PbTiAs2O8 (C2/m), +4.5% biaxial strain in the (010) plane
functional: vdW-DF2
mean electron mass: 1.22 m_e

sulvanite-type copper tantalum selenide (P-43m)
functional: DFT-r2SCAN
mean electron mass: 1.10 m_e

PbRb₂I₄ (C2/m)
functional: DFT-PBEsol
mean electron mass: 0.47 m_e

B₄P₂AsSb (P-4m2)
functional: DFT-PBEsol
mean electron mass: 0.30 m_e

Mg₅CaS₆ (C2/m)
functional: DFT-r2SCAN
mean electron mass: 0.47 m_e

NaHTe (P21/m)
functional: TASK
mean electron mass: 0.63 m_e

BaTe₂F₁₀ (C2/c)
functional: r2SCAN+rVV10
mean electron mass: 1.40 m_e

C₂H₆Zn (P2₁/c)
functional: rVV10
mean electron mass: 0.65 m_e

NiPbCs₂Cl₆ (Fm-3m)
functional: r2SCAN+U+rVV10
mean electron mass: 4.30 m_e

CuCsTe (C2/m)
functional: r2SCAN+rVV10
mean electron mass: 0.46 m_e

C₅H₈N₄O₄ (Cc)
functional: DFT (LDA)
mean electron mass: 4.17 m_e

C2H12Ga2N2 (P21/c)
functional: HSE06+D3(BJ)
mean electron mass: 1.17 m_e